orthorhombic NbTi3 in Pmmn, No. 59 by r²SCAN → longest distance from Ti to its first shell of neighbours 3.048 Å